DFT results

AlNiPdZr in P63mc, no. 186
functional: r2SCAN
450 nm reflectance: 49 %
550 nm reflectance: 46 %
633 nm reflectance: 40 %
650 nm reflectance: 39 %

NiRhSc in Imma, no. 74
functional: r2SCAN
450 nm reflectance: 63 %
550 nm reflectance: 66 %
633 nm reflectance: 64 %
650 nm reflectance: 64 %

Ir2Pt in Immm, no. 71
functional: r2SCAN
450 nm reflectance: 75 %
550 nm reflectance: 75 %
633 nm reflectance: 76 %
650 nm reflectance: 76 %

Se3Y4Zn in Pm-3m, no. 221
functional: r2SCAN
450 nm reflectance: 31 %
550 nm reflectance: 26 %
633 nm reflectance: 38 %
650 nm reflectance: 40 %

BCaCu2S4 in I-42m, no. 121
functional: r2SCAN
450 nm reflectance: 18 %
550 nm reflectance: 14 %
633 nm reflectance: 13 %
650 nm reflectance: 13 %

GaPt5Sc2 in Pbam, no. 55
functional: r2SCAN
450 nm reflectance: 60 %
550 nm reflectance: 60 %
633 nm reflectance: 59 %
650 nm reflectance: 59 %

HfIrSn in P-62m, no. 189
functional: r2SCAN
450 nm reflectance: 49 %
550 nm reflectance: 49 %
633 nm reflectance: 48 %
650 nm reflectance: 47 %

InSbSn in Cm, no. 8
functional: r²SCAN+rVV10
450 nm reflectance: 78 %
550 nm reflectance: 78 %
633 nm reflectance: 77 %
650 nm reflectance: 76 %